First-principles data

Within r²SCAN, Zn2AgIr (Fm-3m, No. 225) is found to have a colour CIELAB (L*) of 83, a colour CIELAB (a*) of -1, a colour CIELAB (b*) of 9 and a colour CIELAB (C*) of 9. RhMnAs (P-62m, No. 189) was studied in r²SCAN, where its colour CIELAB (L*) equals 75, its colour CIELAB (a*) equals 1, its colour CIELAB (b*) equals 0.00 and its colour CIELAB (C*) equals 1.